We ran r2SCAN + spin-orbit coupling on p-type transport in RbH2PO4·H2O in P21/c (remark: The holes are so heavy that they may hop rather than move in bands, which the calculation assumes) and found that its peak thermoelectric power factor per relaxation time at room temperature is 2.1 ×10¹⁰ W/(m K² s), its peak thermoelectric power factor per relaxation time at 600 K is 2.3 ×10¹⁰ W/(m K² s) and its peak thermoelectric power factor per relaxation time at 900 K is 2.7 ×10¹⁰ W/(m K² s).

We ran r2SCAN meta-GGA on Sr2Ag6Sn in P-3m1 and found that its plasma frequency ω_p is 3.98 eV, its root mean square (RMS) electron velocity on the Fermi surface is 6.02 ×10⁵ m/s, its ρ_0 × λ is 21.3 ×10⁻¹⁶ Ω m², its smallest principal plasma frequency is 3.79 eV, its ħω_p (max) is 4.35 eV and its ρλ product along the best axis is 18.5 ×10⁻¹⁶ Ω m².

We ran r2SCAN+rVV10 on Ge2P2S6 in Pc and found that its volume is 22.8 Å³/atom.

We ran r2SCAN+rVV10 shifted to the HSE06 gap on RhSeCl in P3m1 and found that its long-wavelength refractive index is 2.93, its optical permittivity ε_opt is 8.61, its refractive index at a wavelength of 589 nm is 3.37, its static electronic birefringence is 0.494, its optical birefringence at 589 nm is 0.612 and its photon energy hν at the 1 per micron onset of direct absorption is 2.50 eV.

We ran r2SCAN meta-GGA on Sn4Au4ZrHf2 in I-42m and found that its m_e* (DOS) is 1.4 m_e, its 300 K effective density of conduction-band states N_C is 4e+19 per cm³, its energy of the next conduction band above the lowest one is 0.00 eV, its hole mass is 0.45 m_e, its hole density-of-states effective mass is 1.3 m_e and its effective density of states for holes at room temperature is 3.9e+19 per cm³.

When Al on Si's site next to Si on N's site in β-Si3N4 in P63/m is calculated with PBE0 (remark: Al_Si–Si_N(+4) may not be converged), the (2+/4+) thermodynamic transition level above the valence band edge is 0.79 eV.

When In3Ga3Sn in R-3 is calculated with r2SCAN meta-GGA, the ⟨q_Bader⟩(In) is 0.08 e, the ⟨q_Bader⟩(Ga) is -0.06 e and the ⟨q_Bader⟩(Sn) is -0.06 e.

We ran r2SCAN with HSE06 band edges on substitutional bromine on the selenium site in SnPtSe in Pca21 (in the growth limit that most favours this defect) (remark: further charges may be stable) and found that its E_f(q = +1, E_F = E_VBM) is 0.49 eV and its E_f(q = 0, E_F = E_VBM) is 1.13 eV.